First-principles data

Ga (Cmce) / DFT (PBEsol) / unit cell volume (8 atoms) 155.5 Å³
M'-LuTaO4 (P2/c) / PET-OMat-S+D3(BJ) (machine-learned potential) / unit cell volume 141.6 Å³ / number of atoms in the cell 12 / volume per atom 11.80 Å³
orthorhombic barium germanate (P2₁2₁2₁, orthorhombic) / hybrid DFT (HSE06) / unit cell volume (20 atoms) 342.8 Å³
rhombohedral strontium cobalt oxide Sr₄CoO₆ (R3̄c, rhombohedral) / DFT (r2SCAN) / unit cell volume (hexagonal axes, Z = 6) 932.6 Å³ / volume per atom 14.13 Å³
orthorhombic yttrium hafnium germanide YHfGe₂ (Pmn2₁, orthorhombic) / DFT (r2SCAN) / unit cell volume (Z = 2) 162.6 Å³ / volume per atom 20.32 Å³
cubic Hf-Ti-Zn compound HfTiZn₂ (Fm3̄m, cubic) / DFT (PBEsol) / unit cell volume 258.0 Å³ / number of formula units Z 4
triclinic C₁₀H₃Br₂Cl₂IN₂ (P1, triclinic) / HSE06+D3 / unit cell volume (Z = 2) 703.2 Å³ / volume per atom 17.58 Å³
rhombohedral Fe-Pt-Ni compound FePtNi₂ (R3̄m, rhombohedral) / vdW-DF / unit cell volume (hexagonal axes) 159.0 Å³ / number of atoms in the cell 12 / volume per atom 13.25 Å³
Mn2Ni3Sb2 (Immm) / DFT (r2SCAN) / unit cell volume (Z = 2) 217.6 Å³
Li2In (Cmcm) / HSE12 / unit cell volume (Z = 4) 222.2 Å³
monoclinic ordered Ga₀.₅Al₀.₅As (Cm, monoclinic) / DFT (PBE) / unit cell volume 188.7 Å³ / number of atoms in the cell 8 / volume per atom 23.59 Å³
monoclinic IrSiAs₃ (Pc, monoclinic) / DFT (r2SCAN) / unit cell volume (10 atoms) 184.5 Å³